Task: estimate the r2SCAN, harmonic result for TaSc₃N₄ (P6₃/mmc, hexagonal).
Answer: band-edge frequency ratio f_upper/f_lower of the first phononic bandgap calculated with r2SCAN (1 if no gap exists) 1, ZPVE (r²SCAN) 73.8 meV/atom and r2SCAN vibrational entropy at 298 K 120.0 J/(mol K)

Q: What does r2SCAN+rVV10, harmonic give for SnNa₂GeBr₆ (R3, rhombohedral)?
A: The band-edge frequency ratio f_upper/f_lower of the first phononic bandgap calculated with r2SCAN (1 if no gap exists) is 1, the ZPVE (r²SCAN) is 18.7 meV/atom and the r2SCAN vibrational entropy at 298 K is 482 J/(mol K).

Q: What does r2SCAN, harmonic give for Ho(SH)S (P21/m)?
A: The band-edge frequency ratio f_upper/f_lower of the first phononic bandgap calculated with r2SCAN (1 if no gap exists) is 4.36, the ZPVE (r²SCAN) is 81.7 meV/atom and the r2SCAN vibrational entropy at 298 K is 104.8 J/(mol K).

Task: estimate the r2SCAN, harmonic result for BiInPt₂ (P-6m2, hexagonal).
Answer: band-edge frequency ratio f_upper/f_lower of the first phononic bandgap calculated with r2SCAN (1 if no gap exists) 1, ZPVE (r²SCAN) 18.9 meV/atom and r2SCAN vibrational entropy at 298 K 179.6 J/(mol K)

Q: What does r2SCAN, harmonic give for PtNiP₄ (P2₁/c, monoclinic) (element: Pt)?
A: The band-edge frequency ratio f_upper/f_lower of the first phononic bandgap calculated with r2SCAN (1 if no gap exists) is 1.03, the ZPVE (r²SCAN) is 56.4 meV/atom, the r2SCAN vibrational entropy at 298 K is 120.0 J/(mol K), the Pt phonon band center from r2SCAN is 159 cm-1, the average force constant of the Pt atoms from the r2SCAN meta-GGA is 342 N/m and the one-dimensional root-mean-square displacement of platinum at 0 K from r2SCAN is 0.025 Å.

Task: estimate the r2SCAN, harmonic result for AlZr₂N (P6₃/mmc, hexagonal) (element: Al).
Answer: band-edge frequency ratio f_upper/f_lower of the first phononic bandgap calculated with r2SCAN (1 if no gap exists) 1.26, ZPVE (r²SCAN) 50.7 meV/atom, r2SCAN vibrational entropy at 298 K 94.0 J/(mol K), Al phonon band center from r2SCAN 214 cm-1, average force constant of the Al atoms from the r2SCAN meta-GGA 85 N/m and one-dimensional root-mean-square displacement of aluminum at 0 K from r2SCAN 0.0586 Å

Task: estimate the r2SCAN+rVV10, harmonic result for Ti₄ZnSe₈I (R3m, rhombohedral).
Answer: band-edge frequency ratio f_upper/f_lower of the first phononic bandgap calculated with r2SCAN (1 if no gap exists) 1, ZPVE (r²SCAN) 27.9 meV/atom and r2SCAN vibrational entropy at 298 K 536 J/(mol K)

Task: estimate the r2SCAN, harmonic result for YZr2N3 (P-3m1).
Answer: band-edge frequency ratio f_upper/f_lower of the first phononic bandgap calculated with r2SCAN (1 if no gap exists) 1.57, ZPVE (r²SCAN) 60.2 meV/atom and r2SCAN vibrational entropy at 298 K 116.4 J/(mol K)

Q: What does r2SCAN, harmonic give for MgBe2S3 (Imm2)?
A: The band-edge frequency ratio f_upper/f_lower of the first phononic bandgap calculated with r2SCAN (1 if no gap exists) is 1.04, the ZPVE (r²SCAN) is 63.5 meV/atom and the r2SCAN vibrational entropy at 298 K is 111.0 J/(mol K).

Experiment gives TiBa2O4 (P21/c) a standard entropy of 47 cal/(mol K) (298.16 K, low-temperature calorimetry).
Task: estimate the r2SCAN, harmonic result for TiBa₂O₄ (P2₁/c, monoclinic).
Answer: band-edge frequency ratio f_upper/f_lower of the first phononic bandgap calculated with r2SCAN (1 if no gap exists) 1.11, ZPVE (r²SCAN) 53.2 meV/atom and r2SCAN vibrational entropy at 298 K 193.2 J/(mol K)

Q: What does r2SCAN, harmonic give for ScAg2In4 (P4/mmm) (element: Ag, at: R)?
A: The band-edge frequency ratio f_upper/f_lower of the first phononic bandgap calculated with r2SCAN (1 if no gap exists) is 1.11, the ZPVE (r²SCAN) is 20.3 meV/atom, the r2SCAN vibrational entropy at 298 K is 309.4 J/(mol K), the r2SCAN-calculated lowest vibrational frequency ω_min at q = R (imaginary values shown as negative) is 46 cm-1, the Ag phonon band center from r2SCAN is 91 cm-1 and the average force constant of the Ag atoms from the r2SCAN meta-GGA is 62 N/m.

Task: estimate the harmonic phonons (r2SCAN, with PBEsol+U's Born charges) result for NiTlAsO₄ (R-3, rhombohedral).
Answer: band-edge frequency ratio f_upper/f_lower of the first phononic bandgap calculated with r2SCAN (1 if no gap exists) 1.2, ZPVE (r²SCAN) 62.9 meV/atom, r2SCAN vibrational entropy at 298 K 175.0 J/(mol K) and Cv (r2SCAN, harmonic, T = 298 K) 135.1 J/(mol K)

Q: What does r2SCAN, harmonic give for Mo₂TiN₄ (Pnnm, orthorhombic)?
A: The band-edge frequency ratio f_upper/f_lower of the first phononic bandgap calculated with r2SCAN (1 if no gap exists) is 1.17, the ZPVE (r²SCAN) is 84.2 meV/atom and the r2SCAN vibrational entropy at 298 K is 91.7 J/(mol K).

Task: estimate the r2SCAN, harmonic result for VBiCa₂O₆ (Cmc2₁, orthorhombic).
Answer: band-edge frequency ratio f_upper/f_lower of the first phononic bandgap calculated with r2SCAN (1 if no gap exists) 1.03, ZPVE (r²SCAN) 63.0 meV/atom and r2SCAN vibrational entropy at 298 K 221 J/(mol K)

Task: estimate the r2SCAN, harmonic result for Ga₂CuAgO₄ (P-6m2, hexagonal).
Answer: band-edge frequency ratio f_upper/f_lower of the first phononic bandgap calculated with r2SCAN (1 if no gap exists) 1.05, ZPVE (r²SCAN) 62.8 meV/atom and r2SCAN vibrational entropy at 298 K 169.6 J/(mol K)

Q: What does r2SCAN, harmonic give for TcSc₂Ge₂ (P4/mbm, tetragonal) (element: Tc, at: Z)?
A: The band-edge frequency ratio f_upper/f_lower of the first phononic bandgap calculated with r2SCAN (1 if no gap exists) is 1, the ZPVE (r²SCAN) is 35.8 meV/atom, the r2SCAN vibrational entropy at 298 K is 149.5 J/(mol K), the lowest phonon at Z (negative if imaginary) by r2SCAN is 48 cm⁻¹, the Tc phonon band center from r2SCAN is 152 cm-1 and the average force constant of the Tc atoms from the r2SCAN meta-GGA is 154 N/m.

Q: What does r2SCAN, harmonic give for Mo₆Ga₂KN₉ (P-6, hexagonal)?
A: The band-edge frequency ratio f_upper/f_lower of the first phononic bandgap calculated with r2SCAN (1 if no gap exists) is 1.38, the ZPVE (r²SCAN) is 73.9 meV/atom and the r2SCAN vibrational entropy at 298 K is 292 J/(mol K).

Task: estimate the r2SCAN, harmonic result for Y₂LaH₆ (I4/mmm, tetragonal).
Answer: band-edge frequency ratio f_upper/f_lower of the first phononic bandgap calculated with r2SCAN (1 if no gap exists) 4.16, ZPVE (r²SCAN) 128.3 meV/atom and r2SCAN vibrational entropy at 298 K 123.3 J/(mol K)

Task: estimate the r2SCAN, harmonic result for Ba₃O₂Cl (P-3m1, trigonal).
Answer: band-edge frequency ratio f_upper/f_lower of the first phononic bandgap calculated with r2SCAN (1 if no gap exists) 1.08, ZPVE (r²SCAN) 27.3 meV/atom and r2SCAN vibrational entropy at 298 K 222.6 J/(mol K)

Q: What does r2SCAN+rVV10, harmonic give for Tl3PbZrTe4I (P41)?
A: The band-edge frequency ratio f_upper/f_lower of the first phononic bandgap calculated with r2SCAN (1 if no gap exists) is 1.07, the ZPVE (r²SCAN) is 13.7 meV/atom and the r2SCAN vibrational entropy at 298 K is 551 J/(mol K).

Q: What does r2SCAN, harmonic give for GaBiO₃ (Pmc2₁, orthorhombic)?
A: The band-edge frequency ratio f_upper/f_lower of the first phononic bandgap calculated with r2SCAN (1 if no gap exists) is 1, the ZPVE (r²SCAN) is 59.1 meV/atom and the r2SCAN vibrational entropy at 298 K is 115.0 J/(mol K).

Task: estimate the r2SCAN, harmonic result for BaMg2Si2O7 (C2/c).
Answer: band-edge frequency ratio f_upper/f_lower of the first phononic bandgap calculated with r2SCAN (1 if no gap exists) 1.13, ZPVE (r²SCAN) 83.3 meV/atom and r2SCAN vibrational entropy at 298 K 211 J/(mol K)

Q: What does r2SCAN+rVV10, harmonic give for Cu₁₅Te₈ (P3m1, trigonal) (element: Cu)?
A: The band-edge frequency ratio f_upper/f_lower of the first phononic bandgap calculated with r2SCAN (1 if no gap exists) is 1, the ZPVE (r²SCAN) is 22.4 meV/atom, the r2SCAN vibrational entropy at 298 K is 959 J/(mol K), the Cu phonon band center from r2SCAN is 124 cm-1, the average force constant of the Cu atoms from the r2SCAN meta-GGA is 68 N/m and the one-dimensional root-mean-square displacement of copper at 0 K from r2SCAN is 0.0526 Å.

Q: What does r2SCAN, harmonic give for Au₅Pd₅Y₂ (C2/m, monoclinic)?
A: The band-edge frequency ratio f_upper/f_lower of the first phononic bandgap calculated with r2SCAN (1 if no gap exists) is 1.07, the ZPVE (r²SCAN) is 20.6 meV/atom and the r2SCAN vibrational entropy at 298 K is 514 J/(mol K).

Q: What does r2SCAN, harmonic give for Co4GaGe3 (R3)?
A: The band-edge frequency ratio f_upper/f_lower of the first phononic bandgap calculated with r2SCAN (1 if no gap exists) is 1.04, the ZPVE (r²SCAN) is 36.8 meV/atom and the r2SCAN vibrational entropy at 298 K is 228.0 J/(mol K).

Task: estimate the r2SCAN+rVV10, harmonic result for AgAl5O8 (F-43m).
Answer: band-edge frequency ratio f_upper/f_lower of the first phononic bandgap calculated with r2SCAN (1 if no gap exists) 1.02, ZPVE (r²SCAN) 83.2 meV/atom and r2SCAN vibrational entropy at 298 K 203 J/(mol K)

Task: estimate the r2SCAN, harmonic result for AgCuAl2Te4 (I-4).
Answer: band-edge frequency ratio f_upper/f_lower of the first phononic bandgap calculated with r2SCAN (1 if no gap exists) 1.77, ZPVE (r²SCAN) 27.8 meV/atom and r2SCAN vibrational entropy at 298 K 316.0 J/(mol K)

Measurements on AlF3 (R-3c) find a standard entropy of 66.44 J/(mol K) (298 K).
Q: What does r2SCAN, harmonic give for AlF3 (P6322)?
A: The band-edge frequency ratio f_upper/f_lower of the first phononic bandgap calculated with r2SCAN (1 if no gap exists) is 1, the ZPVE (r²SCAN) is 73.4 meV/atom and the r2SCAN vibrational entropy at 298 K is 60.4 J/(mol K).

In experiments on SnO2 (P42/mnm), the standard entropy is 49 J/(mol K) (tetragonal, 298.15 K).
Q: What does r2SCAN, harmonic give for rutile SnO₂ (P4₂/mnm, tetragonal)?
A: The band-edge frequency ratio f_upper/f_lower of the first phononic bandgap calculated with r2SCAN (1 if no gap exists) is 1.2, the ZPVE (r²SCAN) is 71.6 meV/atom and the r2SCAN vibrational entropy at 298 K is 52.8 J/(mol K).

Task: estimate the r2SCAN, harmonic result for Sc2TeS2 (Immm).
Answer: band-edge frequency ratio f_upper/f_lower of the first phononic bandgap calculated with r2SCAN (1 if no gap exists) 1.04, ZPVE (r²SCAN) 35.9 meV/atom and r2SCAN vibrational entropy at 298 K 158.5 J/(mol K)

As measured, GeS2 (Fdd2) has a standard entropy of 87.4 J/(mol K) (orthorhombic, 298 K).
Q: What does r2SCAN+rVV10, harmonic give for orthorhombic GeS₂ (Fdd2, orthorhombic)?
A: The band-edge frequency ratio f_upper/f_lower of the first phononic bandgap calculated with r2SCAN (1 if no gap exists) is 1.46, the ZPVE (r²SCAN) is 44.0 meV/atom and the r2SCAN vibrational entropy at 298 K is 88.2 J/(mol K).

Q: What does r2SCAN+rVV10, harmonic give for AgBaSb (P6₃/mmc, hexagonal)?
A: The band-edge frequency ratio f_upper/f_lower of the first phononic bandgap calculated with r2SCAN (1 if no gap exists) is 1.07, the ZPVE (r²SCAN) is 17.0 meV/atom and the r2SCAN vibrational entropy at 298 K is 142.5 J/(mol K).